Simulation summary

When monoclinic Cs3Y2BiSe6 (C2/m, monoclinic) is calculated with r2SCAN+rVV10 shifted to the HSE06 gap, the refractive index at 589 nm normal to the ab plane is 2.52, the refractive index along the b axis at 589 nm is 2.69 and the refractive index along the a axis at 589 nm is 2.70. When monoclinic Cs2Cu(SeO4)2·4H2O (P2_1/c, monoclinic) is calculated with r2SCAN shifted to the HSE06 gap, the refractive index for 589 nm light polarised at an angle of 32° to the a-axis is 1.54, the refractive index along the b axis at 589 nm is 1.55 and the principal index of refraction at λ = 589 nm with vibration direction 12° from c is 1.57. When LiScSe2 (R-3m) is calculated with r2SCAN shifted to the HSE06 gap, the ordinary refractive index at 589 nm is 2.90 and the index of refraction along c at a wavelength of 589 nm is 2.63. When orthorhombic CaIn2CrF6 (Pmmn, orthorhombic) is calculated with r2SCAN+U shifted to the HSE06 gap, the refractive index along the a axis at 589 nm is 1.86, the refractive index along the b axis at 589 nm is 1.83 and the index of refraction along c at a wavelength of 589 nm is 1.83. We ran r2SCAN shifted to the HSE06 gap on monoclinic LiAc(CN2)2 (P2_1/m, monoclinic) and found that its refractive index along the b axis at 589 nm is 1.78, its refractive index for 589 nm light polarised at an angle of 29° to the a-axis is 2.03 and its principal index of refraction at λ = 589 nm with vibration direction 40° from c is 2.22. We ran r2SCAN+rVV10 shifted to the HSE06 gap on rhombohedral InS (R-3m, rhombohedral) and found that its ordinary refractive index at 589 nm is 2.68 and its index of refraction along c at a wavelength of 589 nm is 2.92. When monoclinic K2Cd3Ge2S8 (C2, monoclinic) is calculated with r2SCAN+rVV10 shifted to the HSE06 gap, the refractive index along the b axis at 589 nm is 2.23, the principal index of refraction at λ = 589 nm with vibration direction 28° from c is 2.37 and the refractive index for 589 nm light polarised at an angle of 31° to the a-axis is 2.41. We ran r2SCAN+rVV10 shifted to the HSE06 gap on Rb2SnBr2F4 (I4/mmm) and found that its ordinary refractive index at 589 nm is 1.60 and its index of refraction along c at a wavelength of 589 nm is 1.73. We ran r2SCAN+rVV10 shifted to the HSE06 gap on trigonal Cs3Bi2Br9 (P-3m1, trigonal) and found that its ordinary refractive index at 589 nm is 2.19 and its index of refraction along c at a wavelength of 589 nm is 2.20. When rhombohedral Bi3InS6 (R3m, rhombohedral) is calculated with r2SCAN+rVV10 shifted to the HSE06 gap, the ordinary refractive index at 589 nm is 4.15 and the index of refraction along c at a wavelength of 589 nm is 3.93. We ran r2SCAN+rVV10 shifted to the HSE06 gap on tetragonal RbGaPo2 (I4/mcm, tetragonal) and found that its ordinary refractive index at 589 nm is 3.58 and its index of refraction along c at a wavelength of 589 nm is 3.94. We ran r2SCAN+U shifted to the HSE06 gap on cordylite (NaBaCe2(CO3)4F) and found that its ordinary refractive index at 589 nm is 1.73 and its index of refraction along c at a wavelength of 589 nm is 1.57. We ran r2SCAN+rVV10 shifted to the HSE06 gap on tetragonal C4H12Cl2CuN20 (P4nc, tetragonal) and found that its ordinary refractive index at 589 nm is 1.73 and its index of refraction along c at a wavelength of 589 nm is 1.67. We ran r2SCAN shifted to the HSE06 gap on monoclinic CdRuO4 (P2/c, monoclinic) and found that its index of refraction at 589 nm along a principal axis tilted 6° from b is 2.68, its refractive index for 589 nm light polarised at an angle of 4° to the a-axis is 2.81 and its index of refraction at 589 nm almost perpendicular to the ab-plane is 4.33. When monoclinic Na2CePrSe4 (P2/m, monoclinic) is calculated with r2SCAN+rVV10 shifted to the HSE06 gap, the index of refraction for 589 nm light polarized perpendicular to the bc-plane is 2.19, the refractive index along the b axis at 589 nm is 2.32 and the index of refraction along c at a wavelength of 589 nm is 2.33. When orthorhombic Ca2BiIrO8 (Cmmm, orthorhombic) is calculated with r2SCAN shifted to the HSE06 gap, the refractive index along the a axis at 589 nm is 3.42, the refractive index along the b axis at 589 nm is 3.03 and the index of refraction along c at a wavelength of 589 nm is 4.34.